First-principles data

When 4H-NbSe2 is calculated with GFN1-xTB (tight binding) (remark: doubtful: it relaxed to a cell whose proportions differ from the given one's by over 8%), the density of states within about 0.4 eV of the Fermi energy is 1.117 states/eV per atom.

We ran WC on HfZn3Ga3 (space group #166) and found that its density of states within about 0.2 eV of the Fermi energy is 0.293 states/eV per atom.